Calculated properties

Rb₃OCl (R-3c, rhombohedral)
functional: r2SCAN
net moment: 0.0 μB per atom

BiYTe (P4/nmm, tetragonal)
functional: PBEsol
net moment: 0.0 μB per atom

Pt₃NiEu₄ (Pmm2, orthorhombic)
functional: r2SCAN
net moment: 3.4 μB per atom

CdSiAs2 (Pna21)
functional: r²SCAN+rVV10
net moment: 0.0 μB per atom

RuTa₃C₃ (P4/mmm, tetragonal)
functional: r2SCAN
net moment: 0.0 μB per atom

MgGeAs2 (I-42d)
functional: r²SCANh
net moment: 0.0 μB per atom

La₃O₆B (Amm2, orthorhombic)
functional: r2SCAN
net moment: 0.0 μB per atom

Pd₂BaP₄ (I4/mmm, tetragonal)
functional: r2SCAN
net moment: 0.0 μB per atom

ZnMgCaN₂ (P-3m1, trigonal)
functional: r2SCAN
net moment: 0.0 μB per atom

MgZrB₂O₆ (R-3, rhombohedral)
functional: HSE06
net moment: 0.0 μB per atom

CrB-type vanadium monoboride (Cmcm, orthorhombic)
functional: r2SCAN
net moment: 0.0 μB per atom

FeMn₅Si₂ (P-4m2, tetragonal)
functional: r2SCAN
net moment: 0.4 μB per atom

lithium boron nitride (C2/m, monoclinic)
functional: r2SCAN
net moment: 0.0 μB per atom

Tl2S (P31m)
functional: rev-vdW-DF2
net moment: 0.0 μB per atom

SrAuSeF (Cmme)
functional: r²SCAN+rVV10
net moment: 0.0 μB per atom

Na₂NiSO₄F₂ (C2/m, monoclinic)
functional: r2SCAN
net moment: 0.0 μB per atom

MnTl₃Br₅ (C2/c, monoclinic)
functional: r²SCAN+U+rVV10
net moment: 0.0 μB per atom

Ti₂LiO₄ (Imm2, orthorhombic)
functional: r2SCAN
net moment: 0.0 μB per atom

TcLiNF₅ (P-1, triclinic)
functional: r2SCAN
net moment: 0.0 μB per atom

In₂PdSc (Cmcm, orthorhombic)
functional: r2SCAN
net moment: 0.0 μB per atom

Rb₃SbO₃ (P2₁3, cubic)
functional: r2SCAN
net moment: 0.0 μB per atom

MnCrAs₂ (P-3m1, trigonal)
functional: r2SCAN
net moment: 1.7 μB per atom

Cs2NbSCl5 (I4mm)
functional: r²SCANh
net moment: 0.0 μB per atom

HfO2 (P-3m1)
functional: r2SCAN
net moment: 0.0 μB per atom